Calculated properties

Compound, Symmetry, Functional, Result
orthorhombic FeIrB, Fdd2, r2SCAN + spin-orbit coupling, orbital moment per Ir atom (M ∥ a) 0.023 μ_B; orbital moment per B atom (M ∥ a) 0.002 μ_B; orbital moment μL of B for b-axis magnetisation 0.001 μ_B
tetragonal MnNi2AuN, P4/mmm, r2SCAN + spin-orbit coupling, orbital moment per Ni atom (M ∥ a) 0.032 μ_B; orbital moment μL of Ni for b-axis magnetisation 0.013 μ_B
cubic SrMnO3, Pm-3m, r2SCAN + spin-orbit coupling, μ_orb of Mn (spins ∥ [111]) -0.018 μ_B; μ_orb of Mn (spins ∥ [1 −1 0]) -0.018 μ_B
cubic VCoRhCu, F-43m, r2SCAN + spin-orbit coupling, orbital moment μL of Co for b-axis magnetisation 0.049 μ_B; orbital moment per Co atom (M ∥ a) 0.047 μ_B
rhombohedral VS2, R-3m, r2SCAN + spin-orbit coupling, V orbital magnetic moment (spin quantization axis along c) -0.014 μ_B; orbital moment per V atom (M ∥ a) -0.018 μ_B
GaCrTi3Se8, R3m, r2SCAN + spin-orbit coupling, mL(Ti) with the spin axis along [0.50 1 0.09] -0.013 μ_B; orbital moment per Ti atom (M ∥ a) -0.005 μ_B
Heusler Ni2MnSn, Fm-3m, r2SCAN + spin-orbit coupling, orbital moment per Ni atom (M ∥ a) 0.019 μ_B; orbital moment per Mn atom (M ∥ a) 0.013 μ_B
V2Zn3, I4/mmm, r2SCAN + spin-orbit coupling, μ_orb of V (spins ∥ [110]) -0.026 μ_B; V orbital magnetic moment (spin quantization axis along c) -0.022 μ_B
trigonal ScCrTeO6, P-31c, r2SCAN + spin-orbit coupling, Cr orbital magnetic moment (spin quantization axis along c) -0.025 μ_B; orbital moment per Cr atom (M ∥ a) -0.024 μ_B
trigonal RbSrVBr6, P-31c, r2SCAN + spin-orbit coupling, V orbital magnetic moment (spin quantization axis along c) 0.007 μ_B; μ_orb of V (spins ∥ [1 −1 0]) -0.033 μ_B
tetragonal CrNiPt6, P4/mmm, r2SCAN + spin-orbit coupling, Cr orbital magnetic moment (spin quantization axis along c) 0.088 μ_B; orbital moment per Cr atom (M ∥ a) 0.094 μ_B
Mn2RhO6, P-31m, r2SCAN + spin-orbit coupling, Mn orbital magnetic moment (spin quantization axis along c) -0.019 μ_B; Rh orbital magnetic moment (spin quantization axis along c) -0.013 μ_B; O orbital magnetic moment (spin quantization axis along c) -0.001 μ_B; μ_orb of Mn (spins ∥ [1 −1 0]) -0.017 μ_B; μ_orb of Rh (spins ∥ [1 −1 0]) 0.135 μ_B; μ_orb of O (spins ∥ [1 −1 0]) 0.002 μ_B
tetragonal Ba2CoPtN, P4/mmm, r2SCAN + spin-orbit coupling, Co orbital magnetic moment (spin quantization axis along c) 0.043 μ_B; orbital moment per Co atom (M ∥ a) 0.065 μ_B
rhombohedral NiPt2Cu, R-3m, r2SCAN + spin-orbit coupling, Cu orbital magnetic moment (spin quantization axis along c) 0.004 μ_B
hexagonal Ti2Mn3Si, P63/mmc, r2SCAN + spin-orbit coupling, Ti orbital magnetic moment (spin quantization axis along c) -0.007 μ_B
tetragonal Fe2CoRh, P4/mmm, r2SCAN + spin-orbit coupling, orbital moment per Co atom (M ∥ a) 0.062 μ_B